According to r2SCAN+rVV10, K₂TlPbCl₆ (potassium thallium lead chloride) (P2₁/c) has a magnetic moment per atom of 0.00 Bohr magnetons per atom.
At the r2SCAN+rVV10 level, Nb2CuSi2 (C2/m) shows a magnetic moment per atom of 0.00 Bohr magnetons per atom.
At the r²SCAN level, Co₅Ni₃ intermetallic (Cmmm) shows a magnetic moment per atom of 1.42 Bohr magnetons per atom.
At the r²SCAN level, a nanosheet of MnCoNiSe₃ (manganese cobalt nickel selenide) (P2₁/m) (1 layer) (remark: doubtful) shows a magnetic moment per atom of 0.73 Bohr magnetons per atom.
According to r²SCAN, LaPdSi3 (I4mm) has a magnetic moment per atom of 0.00 Bohr magnetons per atom.
At the BEEF-vdW level, Sc₂ZrTiCo₄ intermetallic (P4/mmm) (+3.6% biaxial strain in the (100) plane) shows a magnetic moment per atom of 0.27 Bohr magnetons per atom.
At the r²SCAN level, IrSbS (Pca21) shows a magnetic moment per atom of 0.00 Bohr magnetons per atom.
According to r2SCAN+U, Cs3In2PuBr9 (C2/m) has a magnetic moment per atom of 0.00 Bohr magnetons per atom.
According to r²SCAN, Li₃Rh₂NpS₆ (lithium rhodium neptunium sulfide) (C2/m) has a magnetic moment per atom of 0.00 Bohr magnetons per atom.
According to r2SCAN+rVV10, Ag₂PbMgS₄ (silver lead magnesium sulfide) (I4̄) has a magnetic moment per atom of 0.00 Bohr magnetons per atom.
According to r2SCAN+rVV10, ThBi (Pm-3m) has a magnetic moment per atom of 0.36 Bohr magnetons per atom.
At the r²SCAN level, CaBe2Ge2-type LaNi₂As₂ shows a magnetic moment per atom of 0.00 Bohr magnetons per atom.